First-principles data

HSE06 run on K5Nb(CN)8 (I-4) finished: ion-clamped dielectric constant = 2.78, n = 1.67, refractive index anisotropy (Δn) = 0.037, normal-incidence reflectance below the band gap = 0.063, electronic contribution to the polarizability = 34.2 Å³ per formula unit
r2SCAN run on GeSb12O20 (I23) finished: ion-clamped dielectric constant = 5.68, lowest optical phonon frequency = -51 cm^-1, highest zone-centre phonon wavenumber with the longitudinal-optical (LO) correction = 705 cm^-1
HSE06 run on Ag3CrO4F (P-43m) finished: ion-clamped dielectric constant = 4.57, n = 2.14, refractive index anisotropy (Δn) = 0.000, normal-incidence reflectance below the band gap = 0.132, electronic contribution to the polarizability = 16.5 Å³ per formula unit
HSE06 run on LiLa2NbO6 (P21/c) finished: ion-clamped dielectric constant = 4.31, n = 2.07, refractive index anisotropy (Δn) = 0.042, normal-incidence reflectance below the band gap = 0.122, electronic contribution to the polarizability = 16.1 Å³ per formula unit
r2SCAN run on α-quartz silica (P3221) finished: ion-clamped dielectric constant = 2.38, ε0 − ε∞ = 2.08, n = 1.54, refractive index anisotropy (Δn) = 0.009, normal-incidence reflectance below the band gap = 0.046, electronic contribution to the polarizability = 2.85 Å³ per formula unit; vs measured: electronic permittivity 2.4 (α-quartz), refractive index 1.553 (quartz, at 589.3 nm, 293 K), size of the birefringence 0.009 (quartz, approximate value)
HSE06 run on K2MoO3(SeO3) (P21/c) finished: ion-clamped dielectric constant = 2.85, n = 1.69, refractive index anisotropy (Δn) = 0.075, normal-incidence reflectance below the band gap = 0.066, electronic contribution to the polarizability = 14.9 Å³ per formula unit
HSE06 run on CaAgPO4 (Cmcm) finished: ion-clamped dielectric constant = 3.07, n = 1.75, refractive index anisotropy (Δn) = 0.038, normal-incidence reflectance below the band gap = 0.074, electronic contribution to the polarizability = 8.75 Å³ per formula unit
HSE06 run on Nb2O5 (niobium(V) oxide) (P21/m) finished: ion-clamped dielectric constant = 4.61, n = 2.15, refractive index anisotropy (Δn) = 0.224, normal-incidence reflectance below the band gap = 0.133, electronic contribution to the polarizability = 11.3 Å³ per formula unit; vs measured: Nb2O5 (B, C2/c): refractive index 2.64 (at 632.8 nm)
r2SCAN run on RuAsTe (P21/c) finished: ion-clamped dielectric constant = 18.1, ε0 − ε∞ = 7.54, n = 4.25, refractive index anisotropy (Δn) = 0.441, normal-incidence reflectance below the band gap = 0.383, electronic contribution to the polarizability = 12.1 Å³ per formula unit
r2SCAN run on La4N2Se2S (C2/m) finished: ion-clamped dielectric constant = 6.80, ε0 − ε∞ = 15.3, n = 2.61, refractive index anisotropy (Δn) = 0.142, normal-incidence reflectance below the band gap = 0.199, electronic contribution to the polarizability = 34.9 Å³ per formula unit
HSE06 run on Cs2PaF7 (C2/c) finished: ion-clamped dielectric constant = 2.40, n = 1.55, refractive index anisotropy (Δn) = 0.007, normal-incidence reflectance below the band gap = 0.046, electronic contribution to the polarizability = 14.0 Å³ per formula unit
r²SCAN and r²SCAN+rVV10 run on C14H8N2O6U (P-1) finished: ion-clamped dielectric constant = 3.86, ε0 − ε∞ = 1.39, n = 1.96, refractive index anisotropy (Δn) = 0.842, normal-incidence reflectance below the band gap = 0.106, electronic contribution to the polarizability = 38.9 Å³ per formula unit
HSE06 run on Ba3Si6O12N2 (P-3) finished: ion-clamped dielectric constant = 2.88, n = 1.70, refractive index anisotropy (Δn) = 0.000, normal-incidence reflectance below the band gap = 0.067, electronic contribution to the polarizability = 29.2 Å³ per formula unit
HSE06 run on Mg2Se3O8 (C2/c) finished: ion-clamped dielectric constant = 3.01, n = 1.73, refractive index anisotropy (Δn) = 0.265, normal-incidence reflectance below the band gap = 0.072, electronic contribution to the polarizability = 18.0 Å³ per formula unit
PBEsol+U run on NiSnF6 (R-3) finished: ion-clamped dielectric constant = 2.41, ε0 − ε∞ = 2.80, n = 1.55, refractive index anisotropy (Δn) = 0.014, normal-incidence reflectance below the band gap = 0.047, electronic contribution to the polarizability = 8.12 Å³ per formula unit
HSE06 run on Zn2Mn3O8 (C2/m) finished: ion-clamped dielectric constant = 5.65, n = 2.38, refractive index anisotropy (Δn) = 0.432, normal-incidence reflectance below the band gap = 0.166, electronic contribution to the polarizability = 19.3 Å³ per formula unit
r²SCAN+U and HSE06 run on SrTi4O8 (P-1) finished: ion-clamped dielectric constant = 3.94, ε0 − ε∞ = 20.1, n = 1.98, refractive index anisotropy (Δn) = 0.565, normal-incidence reflectance below the band gap = 0.109, electronic contribution to the polarizability = 22.0 Å³ per formula unit
r2SCAN run on Au2B2SeS3 (C2) (remark: has imaginary modes) finished: ion-clamped dielectric constant = 9.44, n = 3.07, refractive index anisotropy (Δn) = 0.354, normal-incidence reflectance below the band gap = 0.259, electronic contribution to the polarizability = 23.6 Å³ per formula unit, frequency of the highest polar LO mode = 663 cm^-1
r2SCAN run on HfZrO4 (Cmmm) finished: ion-clamped dielectric constant = 4.52, ε0 − ε∞ = 25.4, n = 2.13, refractive index anisotropy (Δn) = 0.132, normal-incidence reflectance below the band gap = 0.130, electronic contribution to the polarizability = 9.83 Å³ per formula unit
HSE06 run on Na2ZnO2 (P21/c) finished: ion-clamped dielectric constant = 3.01, n = 1.74, refractive index anisotropy (Δn) = 0.031, normal-incidence reflectance below the band gap = 0.072, electronic contribution to the polarizability = 6.20 Å³ per formula unit
r2SCAN run on Zn3SeS2 (Cc) finished: ion-clamped dielectric constant = 5.76, ε0 − ε∞ = 3.13, n = 2.40, refractive index anisotropy (Δn) = 0.003, normal-incidence reflectance below the band gap = 0.169, electronic contribution to the polarizability = 18.1 Å³ per formula unit
r2SCAN run on SrS2O6 (strontium dithionate) (R-3) finished: ion-clamped dielectric constant = 2.77, min ω_opt(Γ) = 51 cm^-1, highest zone-centre phonon wavenumber with the longitudinal-optical (LO) correction = 1310 cm^-1
r2SCAN run on stillwellite-type PrGeBO5 (P31) finished: ion-clamped dielectric constant = 3.43, ε0 − ε∞ = 7.01, n = 1.85, refractive index anisotropy (Δn) = 0.049, normal-incidence reflectance below the band gap = 0.089, electronic contribution to the polarizability = 10.2 Å³ per formula unit
r2SCAN run on CsCd(NO2)3 (cesium cadmium nitrite) (R3) finished: ion-clamped dielectric constant = 2.87, ε0 − ε∞ = 3.27, n = 1.69, refractive index anisotropy (Δn) = 0.006, normal-incidence reflectance below the band gap = 0.066, electronic contribution to the polarizability = 14.9 Å³ per formula unit
PBEsol+U run on MgRuO4 (P2/c) finished: ion-clamped dielectric constant = 13.9, ε0 − ε∞ = 11.5, n = 3.73, refractive index anisotropy (Δn) = 0.750, normal-incidence reflectance below the band gap = 0.334, electronic contribution to the polarizability = 12.4 Å³ per formula unit
HSE06 run on In3SiF7 (Cm) finished: ion-clamped dielectric constant = 3.69, n = 1.92, refractive index anisotropy (Δn) = 0.150, normal-incidence reflectance below the band gap = 0.100, electronic contribution to the polarizability = 20.7 Å³ per formula unit